According to DFT (r2SCAN), PdCu4Au3 (Pmma, No. 51) has a resistivity times mean free path along worst axis of 13.4 ×10⁻¹⁶ Ω m².

According to hybrid DFT (HSE06), a neutral Ga-on-As antisite (site 1 of 2) in Ga4As3Sb (I-42m) (40-atom cell, from the pure elements) (remark: doubtful: it includes the strain energy of another functional's geometry) has a defect formation energy of 2.51 eV.

At the hybrid DFT (HSE06) level, K2Bi2SnSe6 (P-31m, No. 162) shows a calculated least direct gap of 1.67 eV, a calculated band gap with spin-orbit coupling of 1.23 eV and a calculated least direct gap with spin-orbit coupling of 1.59 eV.

At the hybrid DFT (HSE06) level, Ba2NiNpS5 (Cmc21, No. 36) shows a calculated band gap of 1.99 eV.

At the DFT (r2SCAN) level, SrCaInN (Cmcm) shows a states at the Fermi level per eV per atom of its element (Sr 4d) of 0.24, a states at the Fermi level per eV per atom of its element (Ca 3d) of 0.048, a states at the Fermi level per eV per atom of its element (In 5s) of 0.022, a states at the Fermi level per eV per atom of its element (In 5p) of 0.63 and a states at the Fermi level per eV per atom of its element (N 2p) of 0.14.

According to DFT (r2SCAN), a (101)-oriented PrPd2Si surface (Pnma, No. 62) has a surface energy of 1.21 J/m2.

According to r2SCAN+U, Co2As2O7 (Cm, No. 8) has an energy above hull of 19 meV/atom and a density of 4.82 g/cm³.

According to r2SCAN+rVV10 with HSE06 band edges, the point defect Mg(Cu) in CuTiPSe5 (P-1, No. 2) (2i Wyckoff site with reduced coordinates (0.04, 0.35, 0.37)) has a zero phonon line (electron capture at charge +1) of 0.49 eV, a relaxation energy (electron capture at charge +1) of 0.16 eV, a mean phonon energy (electron capture at charge +1) of 21 meV, a lower bound on the Huang Rhys factor (electron capture at charge +1) of 7.5, a classical barrier to nonradiative capture (electron capture at charge +1) of 0.17 eV and an emission peak if radiative (electron capture at charge +1) of 0.33 eV.

According to DFT (r2SCAN), BaSn3O4 (P-62c, No. 190) has a powder d of 1.06 pm/V, a largest d with pump and harmonic polarised alike of 1.54 pm/V and a Miller ratio of 0.012 pm/V.

At the DFT (r2SCAN) level, LuSbO4 (Pnnm, No. 58) (non-spin-polarized) shows an energy of formation of -2.53 eV/atom.

At the DFT (r2SCAN) level, RuO2 (Pa-3) shows an interband ε2 (3 eV) of 4.6 and an interband ε2 (5 eV) of 5.9.

According to DFT (LDA), PbS (P21/m, No. 11) has a lowest optical phonon at the zone centre (negative if imaginary) of 35.61 cm⁻¹.